First-principles data

HSE06 hybrid DFT gives Bi₂O₂(SO₄) (C2/c) an electronic permittivity of 4.61, a refractive index of 2.15, a birefringence of 0.120, a reflectance below the gap of 0.133 and an electronic polarisability of 15.4 Å³ per formula unit.